DFT results

Q: What does B1WC give for KNaLiLaI6 [R3]?
A: The unit cell volume (hexagonal axes) is 1201 Å³ and the number of atoms in the cell is 30.

Task: estimate the r²SCAN result for BaMgAgAl [No. 160].
Answer: volume of the conventional unit cell (hexagonal axes) 353.8 Å³ and number of atoms in the cell 12